{"compound": "Hf₁₂.₉Ta₁₁.₆Ge₆.₉O₆₈.₆ glass", "method": "r2SCAN+rVV10", "remark": "a learned potential made the glass", "mean Born effective charge of germanium [e]": 3.71, "mean Born effective charge of hafnium [e]": 5.08, "mean Born effective charge of oxygen [e]": -2.32, "mean Born effective charge of tantalum [e]": 5.83}
{"compound": "Si₂₃Al₄.₆Y₄.₆B₃.₂O₆₄.₆ glass", "method": "r2SCAN+rVV10", "remark": "a learned potential made the glass", "mean Born effective charge of aluminum [e]": 2.69, "mean Born effective charge of boron [e]": 2.23, "mean Born effective charge of oxygen [e]": -1.70, "mean Born effective charge of silicon [e]": 3.22, "mean Born effective charge of yttrium [e]": 3.48}
{"compound": "amorphous Si72Y28 oxynitride with 23% N", "method": "r2SCAN+rVV10", "remark": "a learned potential made the glass", "mean Born effective charge of nitrogen [e]": -2.25, "mean Born effective charge of oxygen [e]": -1.93, "mean Born effective charge of silicon [e]": 3.22, "mean Born effective charge of yttrium [e]": 3.67}
{"compound": "Ga₂₇.₂Zn₁₆O₅₆.₈ glass", "method": "r2SCAN+rVV10", "remark": "a learned potential made the glass", "mean Born effective charge of gallium [e]": 2.87, "mean Born effective charge of oxygen [e]": -1.97, "mean Born effective charge of zinc [e]": 2.10}
{"compound": "Hf₂₅.₅Al₆.₅Si₂.₄O₆₅.₆ glass", "method": "r2SCAN+rVV10", "remark": "a learned potential made the glass", "mean Born effective charge of aluminum [e]": 3.04, "mean Born effective charge of hafnium [e]": 4.92, "mean Born effective charge of oxygen [e]": -2.34, "mean Born effective charge of silicon [e]": 3.56}
{"compound": "Hf₁₈.₄Ta₈.₉Al₅.₆O₆₇.₂ glass", "method": "r2SCAN+rVV10", "remark": "a learned potential made the glass", "mean Born effective charge of aluminum [e]": 3.03, "mean Born effective charge of hafnium [e]": 5.03, "mean Born effective charge of oxygen [e]": -2.38, "mean Born effective charge of tantalum [e]": 5.73}
{"compound": "Zn₂₇.₄Ga₁₁.₃Mg₈.₅O₅₂.₈ glass", "method": "r2SCAN+rVV10", "remark": "a learned potential made the glass", "mean Born effective charge of gallium [e]": 2.76, "mean Born effective charge of magnesium [e]": 2.04, "mean Born effective charge of oxygen [e]": -1.98, "mean Born effective charge of zinc [e]": 2.05}
{"compound": "Zr₂₂Hf₈.₂Ta₂.₆O₆₇.₁ glass", "method": "r2SCAN+rVV10", "remark": "a learned potential made the glass", "mean Born effective charge of hafnium [e]": 5.08, "mean Born effective charge of oxygen [e]": -2.57, "mean Born effective charge of tantalum [e]": 6.08, "mean Born effective charge of zirconium [e]": 5.21}